| Crystal | Symmetry | Case | Functional | Remark | Result |
|---|---|---|---|---|---|
| LiH3Si2O6 | Fdd2 | - | r2SCAN | doubtful: a label or description may not fit the structure that was computed | Li–neighbour distance averaged over the 5 closest atoms 2.172 Å |
| SrRb6Br8 | R-3 | - | r2SCAN+rVV10 | - | electron mass m* in the basal (ab) plane 0.40 m₀; electron m* (∥ c) 0.38 m₀ |
| Ti | Fmmm | - | r2SCAN | - | formation energy per atom 0.07 eV per atom |
| Cu2AgSbS4 | I-42m | 300 K | r2SCAN | - | phononic part of the thermal conductivity for heat flow along the crystallographic a axis 1.7 W/(m·K); b-axis lattice thermal conductivity 1.7 W/(m·K); c-axis lattice thermal conductivity 1.3 W/(m·K) |
| Ba2ZnB6O12 | P-1 | - | r2SCAN | - | Froehlich coupling parameter of the electron polaron 3.28; polaron binding energy for electrons 166 meV; electron polaron mass 1.3 m₀; Fröhlich polaron coupling constant for holes 7.87; mean LO phonon frequency ωLO 48 meV |
| Ru2As3P | Pm | -1.2% biaxial strain in the (001) plane | PBEsol | - | computed band gap 0.29 eV |
| olivine Mg2GeO4 | - | - | r2SCAN | - | first moment of the normalized magnesium partial phonon density of states 320 cm⁻¹; first moment of the normalized germanium partial phonon density of states 304 cm⁻¹; first moment of the normalized oxygen partial phonon density of states 477 cm⁻¹ |
| babingtonite (Ca2Fe2Si5O15H) | - | - | r2SCAN+U | - | band gap pressure coefficient -15.2 meV/GPa; computed change in band gap per unit volumetric strain 1.49 eV; computed volume deformation potential of the minimum direct band gap 1.50 eV; slope of ln(magnetic moment) vs. ln(volume) 0.02; hydrostatic bulk modulus 97.9 GPa |
| Ga5Pd2Y | Immm | - | r2SCAN | - | density of states at the Fermi energy 0.28 per eV per atom |
| PdBiS | P2_13 | - | r2SCAN | - | density of states at the Fermi energy including spin-orbit interaction 0.38 per eV per atom |
| NaMnCrF6 | P321 | - | HSE06 | - | maximum magnitude of the atomic-sphere moment μ(Mn) 4.26 Bohr magnetons; maximum magnitude of the atomic-sphere moment μ(Cr) 2.44 Bohr magnetons |
| amorphous In60Zn40 oxide | - | - | r2SCAN+rVV10 | a learned potential made the glass | high-frequency dielectric constant ε∞ 4.54; static dielectric constant κ 15.3 |
| TcI3 | Pmmn | - | r2SCAN+rVV10 | - | crystal density 5.83 g/cm³; formation energy ΔEcp relative to the most competing phases 33 meV per atom; cohesive energy of the solid 2.92 eV per atom |
| Tl2IrNaH6 | Fm-3m | - | r2SCAN | - | magnetic moment 0.00 Bohr magnetons per atom |
| double perovskite TaYSr2O6 | - | V_{O} center, site 4e, (x, y, z) = (0.18, 0.02, 0.27), μ limit with the lowest defect E_form | r2SCAN with HSE06 band edges | further charges may be stable | E_form at the VBM (q = +2) -6.23 eV; E_form at the VBM (q = +1) -2.72 eV; E_form at the VBM (q = 0) 1.73 eV |
| Mg0.9Zn0.1WO4 | P2/c | random alloy | r2SCAN | - | cell volume per atom 10.9 Å³/atom |
| Ba2GdGaS5 | P-1 | - | r2SCAN+rVV10 | - | principal component of the electric field gradient at the gadolinium site 6.02 ×10²¹ V/m²; EFG asymmetry parameter η at the Gd site 0.40; unsigned quadrupole coupling constant (QCC) of Gd 185 MHz; highest-frequency Gd NQR line 94.9 MHz; principal component of the electric field gradient at the gallium site 4.40 ×10²¹ V/m²; EFG asymmetry parameter η at the Ga site 0.93 |
| YLuO3 (10-11) | P6_3/mmc | - | r2SCAN | - | surface formation energy 1.42 J/m^2 |
| Sb4Se3Te3 | Cm | two-dimensional structure, layer count 2 | HSE06@PBE | - | computed minimum direct band gap 0.633 eV |
| Cu4Sr2GeSi3 | P-4m2 | - | r2SCAN | - | elastic stiffness constant C11 154 GPa; elastic stiffness constant C12 40.0 GPa; elastic stiffness constant C13 62.9 GPa; elastic stiffness constant C33 141 GPa; elastic stiffness constant C44 56.2 GPa; elastic stiffness constant C66 42.2 GPa |
| amorphous AsTeSe (atomic ratio As:Te:Se = 32:25:43) | - | - | r2SCAN with HSE06's shift | a learned potential made the glass | refractive index at a wavelength of 1550 nm 3.352 |
| Sc2CuTe4 | Fd-3m | - | r2SCAN | - | cell volume per atom 28.8 Å³/atom |
| Ba5Ga2 | Ibam | - | r2SCAN | - | cell volume per atom 42.0 Å³/atom |
| FeZn2SbO6 | R3 | - | r2SCAN+U | - | rms atomic displacement of zinc per Cartesian direction at 298 K 0.082 Å; rms atomic displacement of iron per Cartesian direction at 298 K 0.065 Å; rms atomic displacement of antimony per Cartesian direction at 298 K 0.054 Å; rms atomic displacement of oxygen per Cartesian direction at 298 K 0.075 Å |
| SnGa4Sb2Se | I-42m | C_{Sb} center, at the chemical potential limit most favorable to the defect | r2SCAN+rVV10 with HSE06 band edges | - | E_form at the VBM (q = 0) 1.99 eV; E_form at the VBM (q = -1) 2.01 eV |
| NbLa5N6 | C2/m | - | r2SCAN | - | cell volume per atom 16.6 Å³/atom |
| Sr2Ir4GeSb3 | P-4m2 | - | r2SCAN | - | Ir 5d electron count per atom (filled states) 8.3; mean energy of the filled iridium 5d states measured from the Fermi level -2.89 eV; Ge 4s electron count per atom (filled states) 1.5; mean energy of the filled germanium 4s states measured from the Fermi level -8.95 eV; Ge 4p electron count per atom (filled states) 2.9; mean energy of the filled germanium 4p states measured from the Fermi level -3.60 eV |
| Hf3ScAs4 | I4/mmm | - | r2SCAN | - | computed band gap 0.00 eV |
| Sn3In3Au4 | Cm | - | r2SCAN | - | cell volume per atom 23.6 Å³/atom |
| Y2HfN3 | I4/mmm | - | r2SCAN | - | luminous transmittance T_lum for a 10 nm thin film 93 %; hyperbolic spectral bandwidth Δ(ħω) 0.00 eV; average imaginary part of the interband relative permittivity (800–2500 nm) 0.81 |
| MoVGa2O6 | C2/c | - | r2SCAN+U | - | phonon contribution to the Helmholtz free energy (T = 50 K) 71 meV per atom; phonon contribution to the Helmholtz free energy (T = 100 K) 70 meV per atom; phonon contribution to the Helmholtz free energy (T = 200 K) 62 meV per atom; phonon contribution to the Helmholtz free energy (T = 298 K) 47 meV per atom; phonon contribution to the Helmholtz free energy (T = 600 K) -34 meV per atom; phonon contribution to the Helmholtz free energy (T = 1000 K) -196 meV per atom |
| In3Rh4Li | I4/mmm | - | r2SCAN | - | interband part of Im ε(ω) at a photon energy of 0.5 eV 15; interband part of Im ε(ω) at a photon energy of 0.75 eV 18; interband part of Im ε(ω) at a photon energy of 1 eV 19; interband part of Im ε(ω) at a photon energy of 1.25 eV 22; interband part of Im ε(ω) at a photon energy of 1.5 eV 20; interband part of Im ε(ω) at a photon energy of 2 eV 19 |